{"formula": "BaMgF2Cl2", "sg": "Cm", "xc": "RPBE", "unit cell volume [Å³]": 569.0, "number of atoms in the cell": 24}